AgO$_{4}$W (P2/c, monoclinic) by r²SCAN shifted to the HSE06 gap -> computed onset–gap separation (E$_{onset}$ − E$_{gap}$) 0.18 eV, photon energy hν at the 10 per micron onset of direct absorption 1.52 eV, α at 589 nm (direct transitions only) 42 per μm, maximum theoretical PV efficiency for a 0.5-micrometer-thick absorber (direct absorption only) 27.0 %
F$_{8}$K$_{2}$NpTl (I$\bar{4}$m2, tetragonal) by r²SCAN shifted to the HSE06 gap -> computed onset–gap separation (E$_{onset}$ − E$_{gap}$) 0.05 eV, photon energy hν at the 10 per micron onset of direct absorption 2.49 eV, α at 589 nm (direct transitions only) 7.1 per μm, maximum theoretical PV efficiency for a 0.5-micrometer-thick absorber (direct absorption only) 21.2 %
BCsS$_{4}$U (P2$_{1}$/m, monoclinic) by r²SCAN shifted to the HSE06 gap -> computed onset–gap separation (E$_{onset}$ − E$_{gap}$) 0.02 eV, photon energy hν at the 10 per micron onset of direct absorption 3.38 eV, α at 589 nm (direct transitions only) 0.00 per μm, maximum theoretical PV efficiency for a 0.5-micrometer-thick absorber (direct absorption only) 18.4 %
Cs$_{3}$F$_{5}$ (Fdd2, orthorhombic) by r²SCAN shifted to the HSE06 gap -> computed onset–gap separation (E$_{onset}$ − E$_{gap}$) 0.00 eV, photon energy hν at the 10 per micron onset of direct absorption 2.53 eV, α at 589 nm (direct transitions only) 0.00 per μm, maximum theoretical PV efficiency for a 0.5-micrometer-thick absorber (direct absorption only) 10.0 %
BiCsMn (P4/nmm, tetragonal) by r²SCAN+rVV10 shifted to the HSE06 gap -> computed onset–gap separation (E$_{onset}$ − E$_{gap}$) 0.09 eV, photon energy hν at the 10 per micron onset of direct absorption 2.01 eV, α at 589 nm (direct transitions only) 14 per μm, maximum theoretical PV efficiency for a 0.5-micrometer-thick absorber (direct absorption only) 30.2 %
SnSb4O12 (I4/mmm) by r²SCAN shifted to the HSE06 gap -> computed onset–gap separation (E$_{onset}$ − E$_{gap}$) 0.48 eV, photon energy hν at the 10 per micron onset of direct absorption 4.06 eV, α at 589 nm (direct transitions only) 0.00 per μm, maximum theoretical PV efficiency for a 0.5-micrometer-thick absorber (direct absorption only) 3.9 %
LiPoTl (P4/nmm, tetragonal) by r²SCAN+rVV10 shifted to the HSE06 gap -> computed onset–gap separation (E$_{onset}$ − E$_{gap}$) 0.55 eV, photon energy hν at the 10 per micron onset of direct absorption 2.01 eV, α at 589 nm (direct transitions only) 17 per μm, maximum theoretical PV efficiency for a 0.5-micrometer-thick absorber (direct absorption only) 17.3 %
AgF$_{8}$Li$_{2}$Tc (Cmmm, orthorhombic) by r²SCAN shifted to the HSE06 gap -> computed onset–gap separation (E$_{onset}$ − E$_{gap}$) 0.03 eV, photon energy hν at the 10 per micron onset of direct absorption 2.56 eV, α at 589 nm (direct transitions only) 0.00 per μm, maximum theoretical PV efficiency for a 0.5-micrometer-thick absorber (direct absorption only) 15.2 %
O$_{6}$Rh$_{2}$Te (P4$_{2}$/mnm, tetragonal) by r²SCAN shifted to the HSE06 gap -> computed onset–gap separation (E$_{onset}$ − E$_{gap}$) 0.33 eV, photon energy hν at the 10 per micron onset of direct absorption 2.95 eV, α at 589 nm (direct transitions only) 1.4 per μm, maximum theoretical PV efficiency for a 0.5-micrometer-thick absorber (direct absorption only) 18.5 %
Cs2K2PuO6 (C2/m) by r²SCAN shifted to the HSE06 gap -> computed onset–gap separation (E$_{onset}$ − E$_{gap}$) 1.18 eV, photon energy hν at the 10 per micron onset of direct absorption 3.96 eV, α at 589 nm (direct transitions only) 0.00 per μm, maximum theoretical PV efficiency for a 0.5-micrometer-thick absorber (direct absorption only) 1.5 %
AtCsO$_{6}$Pt (P312, trigonal) by r²SCAN shifted to the HSE06 gap -> computed onset–gap separation (E$_{onset}$ − E$_{gap}$) 0.17 eV, photon energy hν at the 10 per micron onset of direct absorption 2.29 eV, α at 589 nm (direct transitions only) 0.00 per μm, maximum theoretical PV efficiency for a 0.5-micrometer-thick absorber (direct absorption only) 14.9 %
Ce$_{3}$N$_{8}$NpSr$_{3}$ (R$\bar{3}$m, rhombohedral) by r²SCAN shifted to the HSE06 gap -> computed onset–gap separation (E$_{onset}$ − E$_{gap}$) 0.06 eV, photon energy hν at the 10 per micron onset of direct absorption 3.23 eV, α at 589 nm (direct transitions only) 0.00 per μm, maximum theoretical PV efficiency for a 0.5-micrometer-thick absorber (direct absorption only) 11.9 %
NpP$_{4}$S$_{12}$ (I4$_{1}$/a, tetragonal) by r²SCAN shifted to the HSE06 gap -> computed onset–gap separation (E$_{onset}$ − E$_{gap}$) 0.04 eV, photon energy hν at the 10 per micron onset of direct absorption 3.51 eV, α at 589 nm (direct transitions only) 0.00 per μm, maximum theoretical PV efficiency for a 0.5-micrometer-thick absorber (direct absorption only) 16.2 %
CaYCuSeS2 (Cmcm) by r²SCAN shifted to the HSE06 gap -> computed onset–gap separation (E$_{onset}$ − E$_{gap}$) 0.63 eV, photon energy hν at the 10 per micron onset of direct absorption 3.79 eV, α at 589 nm (direct transitions only) 0.00 per μm, maximum theoretical PV efficiency for a 0.5-micrometer-thick absorber (direct absorption only) 8.6 %
NaICl2 (R-3m) by r²SCAN+rVV10 shifted to the HSE06 gap -> computed onset–gap separation (E$_{onset}$ − E$_{gap}$) 0.99 eV, photon energy hν at the 10 per micron onset of direct absorption 4.40 eV, α at 589 nm (direct transitions only) 0.00 per μm, maximum theoretical PV efficiency for a 0.5-micrometer-thick absorber (direct absorption only) 4.2 %
AgCs$_{2}$O$_{4}$Pt (Amm2, orthorhombic) by r²SCAN shifted to the HSE06 gap -> computed onset–gap separation (E$_{onset}$ − E$_{gap}$) 0.08 eV, photon energy hν at the 10 per micron onset of direct absorption 2.09 eV, maximum theoretical PV efficiency for a 0.5-micrometer-thick absorber (direct absorption only) 20.3 %